r²SCAN run on Ta2MoGa (space group P4/mmm) finished: cell volume V (4 atoms) = 66.09 Å³, volume per atom = 16.52 Å³
r²SCAN+rVV10 run on CoNi7 (space group Fm-3m) finished: unit cell volume (32 atoms) = 334.9 Å³, volume per atom = 10.47 Å³
r²SCAN run on Ba24Nb15VO64 (space group R3m) finished: volume of the conventional unit cell (hexagonal axes, Z = 3) = 5407 Å³
r²SCAN run on K3Zn2F7 (space group I4/mmm) finished: volume of the unit cell = 345.8 Å³, number of atoms in the cell = 24
optB86b-vdW run on TlYF6 (space group Amm2) finished: cell volume = 193.4 Å³, number of atoms in the cell = 16
GGA-PBE run on MoSiC2 (space group P-4m2) finished: volume of the conventional unit cell (4 atoms) = 47.56 Å³
r²SCAN+rVV10 run on Zr3TiAs4 (space group Pm-3m) finished: cell volume = 156.4 Å³, number of atoms in the cell = 8
GGA-PBEsol run on LiAg3H4F8 (space group R-3m) finished: volume of the unit cell (hexagonal axes) = 593.4 Å³, number of atoms in the cell = 48
r²SCAN run on Nb2AuB2 (space group Cmmm) finished: volume of the unit cell (10 atoms) = 127.2 Å³
optB88-vdW run on TiSnSe2Te2 (space group Pm) finished: conventional cell volume (6 atoms) = 174.9 Å³
HSEsol run on Mg2SnGeP4 (space group I-4) finished: unit cell volume (16 atoms) = 368.5 Å³
MS-PBEl run on HgP2 (space group Pna21) finished: cell volume (Z = 4) = 278.9 Å³
LAK run on HfSi3CGe3 (space group Pmm2) finished: unit cell volume (Z = 1) = 162.0 Å³
r²SCAN+rVV10 run on Cs2Ag2MgBr6 (space group R-3m) finished: volume of the conventional unit cell (hexagonal axes) = 1095 Å³, number of atoms in the cell = 33
HSEsol run on Li2CuSb (space group F-43m) finished: conventional cell volume = 245.0 Å³, number of formula units Z = 4, volume per atom = 15.31 Å³
r²SCAN run on V3RuPd4 (space group Pmmm) finished: cell volume V = 113.8 Å³, number of formula units Z = 1
LDA run on CrVS4 (space group P-6m2) (remark: doubtful) finished: unit cell volume = 91.78 Å³, number of atoms in the cell = 6
r²SCAN run on In5GaP6 (space group Pm) finished: unit-cell volume (12 atoms) = 297.3 Å³
r²SCAN run on ZrGeSi2O8 (space group P3) finished: cell volume = 224.3 Å³, number of atoms in the cell = 12, volume per atom = 18.69 Å³
r²SCAN run on Er4S3 (space group R-3m) finished: unit cell volume (hexagonal axes, Z = 3) = 464.1 Å³
rev-vdW-DF2 run on Ta2Sn3S7Se3 (space group Cm) finished: unit-cell volume (30 atoms) = 711.7 Å³, volume per atom = 23.72 Å³
PET-OMat-S (machine-learned potential) run on delafossite PdCoO2 (space group R-3m) finished: cell volume (hexagonal axes) = 126.2 Å³, number of atoms in the cell = 12, volume per atom = 10.52 Å³
HSE run on YScCu2Ga2 (space group P-3m1) finished: conventional cell volume (Z = 1) = 108.6 Å³
r²SCAN+rVV10 run on LiPb2O2Br (space group Cm) finished: cell volume V = 255.7 Å³, number of atoms in the cell = 12